Simulation summary

| compound | space group | case | theory | lowest static phonon frequency in the supercell at 300 K (SCPH, r2SCAN-corrected potential) [cm^-1] | SCPH static frequency of the lowest cell-doubling phonon at 300 K with an r2SCAN-corrected MLIP [cm^-1] | static ω(Γ) of the lowest optical branch at T = 300 K (SCPH, ML potential corrected to r2SCAN) [cm^-1] | σ^A (300 K, SCPH, r²SCAN-corrected MLIP, incl. zero-point motion) | SCPH atomic volume at 300 K using an r2SCAN-corrected potential [Å³ per atom] | SCPH phonon free energy at 300 K using a machine-learned potential corrected to r2SCAN [meV per atom] |
|---|---|---|---|---|---|---|---|---|---|
| Y2Tc3Os | P63/mmc | temperature: 300 | self-consistent phonons (a learned potential corrected by r²SCAN, on DFT's structure as the potential relaxed it when warm) | -1 | 38 | 63 | 0.27 | 18.32 | -33.5 |
| RbAuAl2Te4 | C2/c | temperature: 300 | self-consistent phonons (a learned potential corrected by r²SCAN, on DFT's structure as the potential relaxed it when warm) | 10 | 12 | 10 | 0.25 | 39.10 | -57.8 |